{"formula": "Cu2Al2TeS3", "sg": "C2", "case": "tellurium vacancy, growth conditions most conducive to defect formation", "xc": "r2SCAN with HSE06 band edges", "formation energy with Fermi level at valence band top (charge +2) [eV]": 0.89, "formation energy with Fermi level at valence band top (charge +1) [eV]": 2.26, "formation energy with Fermi level at valence band top (charge 0) [eV]": 2.47, "formation energy with Fermi level at valence band top (charge -1) [eV]": 4.17, "formation energy with Fermi level at valence band top (charge -2) [eV]": 6.22, "formation energy with Fermi level at valence band top (charge -3) [eV]": 9.30}
{"formula": "NaRhZrO4", "sg": "Imma", "case": "oxygen interstitial, growth conditions most conducive to defect formation", "xc": "r2SCAN with HSE06 band edges", "formation energy with Fermi level at valence band top (charge 0) [eV]": 1.62, "formation energy with Fermi level at valence band top (charge -1) [eV]": 3.04, "formation energy with Fermi level at valence band top (charge -2) [eV]": 5.03}